Computed values

Li3LaAt6 (C2/m) | HSE06 | calculated band gap: 3.50 eV
Sr3GeN3 (R-3) | TASK | calculated band gap: 1.08 eV
UCo2Pt2Sn (P-4m2), 2:2 superlattice | LDA (remark: doubtful) | calculated band gap: 0.00 eV
Ni2CuSn (I4/mmm), ε_biax = +1% in the (001) plane | r²SCAN | calculated band gap: 0.00 eV